SeSr3Te2(0 0 1) surface in No. 71, 20.6 Å slab
functional: mBEEF
surface electron affinity: 2.6 eV

NiMnF6 in R-3, at 300 K
functional: r2SCAN+U
lattice thermal conductivity within one 100 nm grain (a): 5.9 W/(m K)
lattice thermal conductivity within one 100 nm grain (b): 5.9 W/(m K)
lattice thermal conductivity within one 100 nm grain (c): 8.0 W/(m K)

4H-niobium diselenide
functional: hybrid DFT (HSE06)
sizes of the largest moments within atomic spheres (Nb): 0.60 μB

AgGaGeSiAs4 in I-4, temperature: 300, grain: 50
functional: DFT (r2SCAN)
lattice thermal conductivity along c at 300 K by the Boltzmann equation in r2SCAN: 8.17 W/(m K)
share of the lattice thermal conductivity in r2SCAN at 300 K that is left in grains of 50 nm: 32 %

Zr4ZnGa3 in Pmm2
functional: DFT (r2SCAN)
unscreened plasma energy of free electrons: 3.77 eV
least unscreened plasma energy over polarisations: 2.76 eV
lowest plasmon: 15.63 eV
sunlight absorbed by an opaque piece: 49 %
daylight through a 10 nm film: 41 %
width of hyperbolic range: 0.00 eV

FeLaO6Sr2 in No. 225
functional: PBEsol+U
remark: not the ground state
lowest optical phonon at the zone centre (negative if imaginary): -153.4 cm⁻¹

Re(10-10) deposited on Au(111), coincidence cell 4
functional: r2SCAN+rVV10
work of separation: 3.44 J/m²
shortest distance across: 2.65 Å
contact potential: -0.393 eV

Cl6CsIn2Y in No. 146
functional: r2SCAN+rVV10 shifted to the HSE06 gap
refractive index at 589 nm (across c): 1.94
refractive index at 589 nm (along c): 1.93